| crystal | symmetry | method | result |
|---|---|---|---|
| AlBaNi | P2$_{1}$3, cubic | DFT (r2SCAN) | ε″ (interband, 3 eV) 9.6; ε″ (interband, 5 eV) 4.5 |
| La2Ni2GeP | P-6m2 | DFT (r2SCAN) | ε″ (interband, 3 eV) 8.8; ε″ (interband, 5 eV) 7.5 |
| C14 Laves phase Mn$_{2}$Pr | - | DFT (r2SCAN) | ε″ (interband, 0.5 eV) 85; ε″ (interband, 0.75 eV) 70; ε″ (interband, 1 eV) 49; ε″ (interband, 1.25 eV) 39; ε″ (interband, 1.5 eV) 29; ε″ (interband, 2 eV) 18 |
| GaS$_{8}$Zr$_{4}$ | R$\bar{3}$m, rhombohedral | r2SCAN+rVV10 | ε″ (interband, 0.5 eV) 12; ε″ (interband, 0.75 eV) 4.7; ε″ (interband, 1 eV) 2.6; ε″ (interband, 1.25 eV) 2.8; ε″ (interband, 1.5 eV) 3.0; ε″ (interband, 2 eV) 3.6 |
| MnGaCr4S8 | F-43m | DFT (r2SCAN) | ε″ (interband, 3 eV) 5.5; ε″ (interband, 5 eV) 8.6 |
| VCuGe2 | P4/nmm | DFT (r2SCAN) | ε″ (interband, 3 eV) 19; ε″ (interband, 5 eV) 12 |
| BiHfSe | C2/m, monoclinic | r2SCAN+rVV10 | ε″ (interband, 0.5 eV) 23; ε″ (interband, 0.75 eV) 38; ε″ (interband, 1 eV) 28; ε″ (interband, 1.25 eV) 23; ε″ (interband, 1.5 eV) 19; ε″ (interband, 2 eV) 13 |
| CCo$_{2}$CrGa | P4/mmm, tetragonal | DFT (r2SCAN) | ε″ (interband, 0.5 eV) 22; ε″ (interband, 0.75 eV) 26; ε″ (interband, 1 eV) 18; ε″ (interband, 1.25 eV) 20; ε″ (interband, 1.5 eV) 20; ε″ (interband, 2 eV) 19 |
| Ca$_{2}$CuIr$_{3}$Sn$_{4}$ | P$\bar{4}$m2, tetragonal | DFT (r2SCAN) | ε″ (interband, 0.5 eV) 75; ε″ (interband, 0.75 eV) 63; ε″ (interband, 1 eV) 42; ε″ (interband, 1.25 eV) 29; ε″ (interband, 1.5 eV) 20; ε″ (interband, 2 eV) 9.2 |
| AlFe$_{2}$Mo | Fm$\bar{3}$m, cubic | DFT (r2SCAN) | ε″ (interband, 0.5 eV) 48; ε″ (interband, 0.75 eV) 34; ε″ (interband, 1 eV) 33; ε″ (interband, 1.25 eV) 31; ε″ (interband, 1.5 eV) 28; ε″ (interband, 2 eV) 25 |
| Al$_{2}$Ga$_{2}$Rh$_{3}$ | R$\bar{3}$m, rhombohedral | DFT (r2SCAN) | ε″ (interband, 3 eV) 7.1; ε″ (interband, 5 eV) 7.4 |
| Ba2Al2Sn5 | P4/mmm | DFT (r2SCAN) | ε″ (interband, 0.5 eV) 88; ε″ (interband, 0.75 eV) 58; ε″ (interband, 1 eV) 45; ε″ (interband, 1.25 eV) 38; ε″ (interband, 1.5 eV) 34; ε″ (interband, 2 eV) 21 |
| B$_{24}$ScZr | R$\bar{3}$m, rhombohedral | DFT (r2SCAN) | ε″ (interband, 3 eV) 10; ε″ (interband, 5 eV) 11 |
| AlAuCa | P$\bar{6}$2m, hexagonal | DFT (r2SCAN) | ε″ (interband, 0.5 eV) 93; ε″ (interband, 0.75 eV) 55; ε″ (interband, 1 eV) 24; ε″ (interband, 1.25 eV) 18; ε″ (interband, 1.5 eV) 12; ε″ (interband, 2 eV) 11 |
| CaCuSn$_{2}$Zn | I$\bar{4}$m2, tetragonal | DFT (r2SCAN) | ε″ (interband, 3 eV) 18; ε″ (interband, 5 eV) 6.4 |
| YNiB4 | I4/mmm | DFT (r2SCAN) | ε″ (interband, 0.5 eV) 48; ε″ (interband, 0.75 eV) 39; ε″ (interband, 1 eV) 22; ε″ (interband, 1.25 eV) 22; ε″ (interband, 1.5 eV) 21; ε″ (interband, 2 eV) 17 |